Calculated properties

crystal  symmetry  case  theory  result
D03 CoFe3  -  -  r2SCAN  bulk modulus K 202 GPa
Ti2LaSi2N  I4/mmm  -  PBEsol  electrical resistivity at 300 K 91.2 uOhm cm
Ta2Se  C2/m  -  r2SCAN  bulk modulus K 143 GPa
HfP2O6Cl2  P-3m1  -  r2SCAN+rVV10 shifted to the HSE06 gap  long-wavelength limit of the optical refractive index n∞ 1.72; electronic dielectric constant 2.95; RI at 589 nm 1.74; Δn (long-wavelength limit) 0.055; refractive-index anisotropy at 589 nm 0.058; Abbe coefficient 54
BiSc4P2  Cmcm  -  r2SCAN  formation energy -1.26 eV/atom
MgB2SeS3  Cm  +1.5% equibiaxial strain in (100)  r2SCAN  E_strain 3.027 meV per atom; average in-plane stress (tensile positive) 1.753 GPa
SnZnF6  R-3  300 K  r2SCAN  ω at 50% κph accumulation (100 nm grains) 67 cm^-1; ω at 90% κph accumulation (100 nm grains) 163 cm^-1
NbULiO6  P21/c  -  r2SCAN  density of states effective mass for electrons 4.0 m_0; effective density of states for electrons at T = 300 K 2e+20 cm^-3; energy difference between the first and second conduction bands 0.00 eV; hole effective mass 7.4 m_0; effective hole mass for density of states calculations 8.6 m_0; VB effective density of states at 300 K 6.3e+20 cm^-3
SnNi2Pd  P4/mmm  -  PBEsol  ρ 10.47 g/cm3; mean distance to the closest neighbouring atom 2.663 angstrom; a 3.835 angstrom; lattice parameter c 3.695 angstrom; average distance from the Pd site to its 12 nearest neighbors 2.679 angstrom
LiLaC2N4  P21/m  -  r2SCAN  V/N 12.8 Å3/atom
CuMo2Al3  P4/mmm  -  HISS  electronic density of states near the Fermi level (within about 0.2 eV) 0.338 states/eV per atom; GH 64.85 GPa; VRH-averaged elastic modulus E 169.6 GPa; single-crystal elastic constant C11 232.5 GPa; single-crystal elastic constant C12 117.8 GPa; single-crystal elastic constant C13 85.05 GPa
Fe17La2  R-3m  +2% equibiaxial strain in (0001)  PBEsol  V/N 13.2 Å3/atom